{"compound": "C13H19ClO4", "space_group": "P2_1, No. 4", "method": "r²SCAN+rVV10", "minimum C–H interatomic distance [Å]": 1.09, "nearest-neighbour C–C distance [Å]": 1.33, "minimum C–O interatomic distance [Å]": 1.42, "minimum C–Cl interatomic distance [Å]": 1.82}
{"compound": "Cs2TeI4Br2", "space_group": "I4/mmm, No. 139", "method": "r²SCAN+rVV10", "minimum Te–Br interatomic distance [Å]": 2.72, "minimum Te–I interatomic distance [Å]": 2.94, "minimum Cs–I interatomic distance [Å]": 4.03}
{"compound": "C11H7N5", "space_group": "Cc, No. 9", "method": "r²SCAN+rVV10", "minimum C–H interatomic distance [Å]": 1.08, "minimum C–N interatomic distance [Å]": 1.16, "nearest-neighbour N–N distance [Å]": 1.30, "nearest-neighbour C–C distance [Å]": 1.38}
{"compound": "TmHIBr", "space_group": "R3m, No. 160", "method": "r²SCAN+rVV10", "minimum Tm–H interatomic distance [Å]": 2.21, "minimum Tm–Br interatomic distance [Å]": 2.89, "minimum H–I interatomic distance [Å]": 3.04}
{"compound": "strontium cobaltate (SrCoO3)", "space_group": "C222_1, No. 20", "method": "r²SCAN+U", "minimum Co–O interatomic distance [Å]": 1.82, "minimum Sr–O interatomic distance [Å]": 2.49}
{"compound": "Cs2CeCo2O6", "space_group": "R-3m, No. 166", "method": "r²SCAN+U", "minimum Co–O interatomic distance [Å]": 1.76, "minimum Ce–O interatomic distance [Å]": 2.26, "minimum Cs–O interatomic distance [Å]": 3.24}
{"compound": "CrFe2", "space_group": "P-3m1, No. 164", "method": "r2SCAN", "nearest-neighbour Cr–Cr distance [Å]": 2.43, "nearest-neighbour Fe–Fe distance [Å]": 2.43}
{"compound": "TlPrMo2O8", "space_group": "P4/nnc, No. 126", "method": "r2SCAN", "minimum Mo–O interatomic distance [Å]": 1.77, "minimum Pr–O interatomic distance [Å]": 2.48, "minimum Tl–O interatomic distance [Å]": 3.02}
{"compound": "Mg6InGa2", "space_group": "Immm, No. 71", "method": "r2SCAN", "nearest-neighbour Ga–Ga distance [Å]": 2.50, "minimum Mg–Ga interatomic distance [Å]": 2.71, "minimum Mg–In interatomic distance [Å]": 3.04}
{"compound": "LuMnGe2", "space_group": "Cmmm, No. 65", "method": "r2SCAN", "nearest-neighbour Ge–Ge distance [Å]": 2.46, "minimum Mn–Ge interatomic distance [Å]": 2.53, "minimum Lu–Ge interatomic distance [Å]": 2.81}
{"compound": "RbTlCdI4", "space_group": "P2_1/m, No. 11", "method": "r²SCAN+rVV10", "minimum Cd–I interatomic distance [Å]": 2.76, "minimum Tl–I interatomic distance [Å]": 3.50, "minimum Rb–I interatomic distance [Å]": 3.61}
{"compound": "La2Ir5Ge3", "space_group": "Ibam, No. 72", "method": "r2SCAN", "minimum Ir–Ge interatomic distance [Å]": 2.44, "minimum La–Ir interatomic distance [Å]": 3.17}